DFT results

r²SCAN+rVV10 run on tetragonal VRuBi (space group P4/nmm, tetragonal) finished: conventional cell volume (Z = 2) = 110.6 Å³
DFT-r2SCAN run on trigonal InGa3As4 (space group P3m1, trigonal) finished: cell volume = 193.2 Å³, number of formula units Z = 1, volume per atom = 24.15 Å³
PBE+U run on orthorhombic CsMgMnF6 (space group Imma, orthorhombic) finished: unit-cell volume = 580.0 Å³, number of atoms in the cell = 36
r²SCAN+rVV10 run on InGa2N3 (space group Pna21) finished: volume of the unit cell = 301.0 Å³, number of formula units Z = 4
DFT-PBEsol run on rhombohedral Ca2AlTaO6 (space group R-3, rhombohedral) finished: volume of the unit cell (hexagonal axes, Z = 3) = 331.5 Å³
optB86b-vdW run on tetragonal Cu2PdZn4 (space group I4/mmm, tetragonal) finished: volume of the conventional unit cell = 205.6 Å³, number of formula units Z = 2, volume per atom = 14.69 Å³
PET-MAD-S 1.6 (machine-learned potential) run on rhombohedral Ga3Al2P4As (space group R3m, rhombohedral) finished: cell volume V (hexagonal axes) = 624.8 Å³, number of formula units Z = 3
LAK run on cubic GaV4S8 (space group F-43m, cubic) finished: unit cell volume = 950.6 Å³, number of atoms in the cell = 52, volume per atom = 18.28 Å³
DFT-PBEsol run on YIrAl2 (space group Cmcm) finished: unit cell volume (16 atoms) = 297.3 Å³, volume per atom = 18.58 Å³
DFT-r2SCAN run on rhombohedral MgSn2P2 (space group R-3m, rhombohedral) finished: unit-cell volume (hexagonal axes) = 335.3 Å³, number of atoms in the cell = 15
PBE+D3 run on rhombohedral LiBiF4 (space group R-3m, rhombohedral) finished: unit-cell volume (hexagonal axes, Z = 3) = 253.4 Å³
DFT-PBEsol run on orthorhombic Hf4C3S (space group Cmmm, orthorhombic) finished: cell volume V = 213.2 Å³, number of formula units Z = 2
DFT-PBEsol run on tetragonal YSc4Mn5 (space group P4/mmm, tetragonal) finished: cell volume (10 atoms) = 169.6 Å³
DFT-PBEsol run on tetragonal HfPdZnSi2 (space group I-4m2, tetragonal) finished: unit-cell volume = 150.5 Å³, number of formula units Z = 2, volume per atom = 15.05 Å³
MACE-MPA-0 (machine-learned potential) run on orthorhombic Ga2PAs (space group Ima2, orthorhombic) finished: unit cell volume (32 atoms) = 710.6 Å³
r²SCAN+D3(BJ)-ATM run on orthorhombic ZrTi2Nb6 (space group Fmmm, orthorhombic) finished: unit cell volume (Z = 4) = 653.7 Å³
DFT-r2SCAN run on Nb4CoSi (space group P4/mcc) finished: volume of the conventional unit cell (12 atoms) = 191.2 Å³
r²SCAN+rVV10 run on PdPt2In2Ga (space group Cmmm) finished: cell volume V = 232.9 Å³, number of atoms in the cell = 12, volume per atom = 19.41 Å³
DFT-r2SCAN run on monoclinic NpTi2O6 (space group C2/m, monoclinic) finished: cell volume V (Z = 2) = 223.6 Å³
PET-OMat-S+D3(BJ) (machine-learned potential) run on monoclinic Cd5ZnS5Se (space group Cm, monoclinic) finished: unit cell volume = 593.3 Å³, number of atoms in the cell = 24, volume per atom = 24.72 Å³
PET-OMAD-S (machine-learned potential) run on trigonal Mg2Zr4CN (space group P-3m1, trigonal) finished: conventional cell volume = 143.8 Å³, number of formula units Z = 1, volume per atom = 17.97 Å³
r²SCAN+rVV10 run on orthorhombic Ti3RhIr2Bi3 (space group Imm2, orthorhombic) finished: volume of the conventional unit cell (Z = 2) = 363.4 Å³
r²SCAN+U run on tetragonal Cs2RbVOF5 (space group I4mm, tetragonal) finished: unit cell volume = 387.6 Å³, number of formula units Z = 2
r²SCAN+rVV10 run on tetragonal Cr2Si (space group P4_2/mmc, tetragonal) finished: cell volume (24 atoms) = 278.6 Å³